First-principles data

With PBEsol, we obtain for the (11-20) surface of Co3Cu5 in R-3m (3.7 Å film) a density of states within about 0.2 eV of the Fermi level of 0.837 states/eV per atom and a largest spin moment on one atom of 1.871 μB.
Calculations on SrTaO$_{3}$ in Pm$\bar{3}$m (keeping the SrVO$_{3}$ lattice) with PBEsol yield a density of states within about 0.2 eV of the Fermi level of 0.181 states/eV per atom.
Calculations on the (0001) surface of Mg4Cu2Zn in R-3m (21.1 Å film) with r2SCAN+D3(BJ)-ATM yield a density of states within about 0.2 eV of the Fermi level of 0.319 states/eV per atom.
With r2SCAN, we obtain for W$_{3}$Pt in Pm$\bar{3}$n ((001) in-plane biaxial strain of +2%) a density of states within about 0.2 eV of the Fermi level of 0.902 states/eV per atom, an energy relative to the unstrained cell of 25.15 meV/atom and a mean in-plane stress, positive in tension of 12.40 GPa.
Calculations on Mg$_{2}$Rh$_{2}$Si in P4/mbm with r2SCAN yield a density of states within about 0.2 eV of the Fermi level of 0.428 states/eV per atom.
Calculations on Nb4InSiC2 in P-6m2, No. 187 with HSE06 yield a density of states within about 0.2 eV of the Fermi level of 0.339 states/eV per atom.
Calculations on Zr$_{2}$AlSiGe in Imm2 with HSE06 yield a density of states within about 0.2 eV of the Fermi level of 0.340 states/eV per atom, a shear modulus (Hill average) of 79.85 GPa, a Young's modulus (Hill average) of 199.9 GPa, a Poisson's ratio (Hill average) of 0.252, a longitudinal speed of sound in a polycrystal of 6.405 km/s and a transverse speed of sound in a polycrystal of 3.689 km/s.
With r2SCAN+SOC, we obtain for the (001) surface of rock-salt ThC in Fm-3m (13.2 Å film) a density of states within about 0.2 eV of the Fermi level of 0.336 states/eV per atom.
With WC, we obtain for CoB (cobalt monoboride) in Pnma (shear strain of +1.5% between the [001] and [010] directions) a density of states within about 0.2 eV of the Fermi level of 0.211 states/eV per atom.
With HSE06, we obtain for a (110) film of V2MoMn (about 8 Å thick, with Hf for the outermost Mn) a density of states within about 0.2 eV of the Fermi level of 0.689 states/eV per atom.
With PBEsol, we obtain for the (110) surface of Rh$_{2}$NiGe in Fm$\bar{3}$m (4.2 Å slab) a density of states within about 0.2 eV of the Fermi level of 1.414 states/eV per atom and a largest spin moment on one atom of 0.792 μB.
Calculations on Ni$_{2}$SnSb in P$\bar{6}$m2 with HSE06 yield a density of states within about 0.2 eV of the Fermi level of 0.342 states/eV per atom and a mean Fermi velocity of 9.541 10⁵ m/s.
With r2SCAN, we obtain for CaZn$_{2}$WAs$_{4}$ in I$\bar{4}$2m a density of states within about 0.2 eV of the Fermi level of 0.076 states/eV per atom.
Calculations on Ti$_{3}$Pb in Cmcm with LDA yield a density of states within about 0.2 eV of the Fermi level of 1.065 states/eV per atom.
Calculations on ZrMn$_{2}$ in I4/mmm with MS-B86bl yield a density of states within about 0.2 eV of the Fermi level of 1.131 states/eV per atom and a mean Fermi velocity of 2.874 10⁵ m/s.
Calculations on a (110)-oriented slab of Y$_{8}$RuCu$_{2}$ (thickness t ≈ 10 Å (ordered-cell indices), La substitution at the outermost Y sites) with HSE06 yield a density of states within about 0.2 eV of the Fermi level of 0.595 states/eV per atom, a spin polarisation near the Fermi level of -0.54 % and a largest spin moment on one atom of 0.203 μB.